Simulation summary

tetragonal Au4Hf (I4/m)
functional: PBEsol
conventional cell volume (10 atoms): 173.8 Å³